CsCl-type FeTi by r²SCAN -> cell volume V 25.36 Å³, number of formula units Z 1, volume per atom 12.68 Å³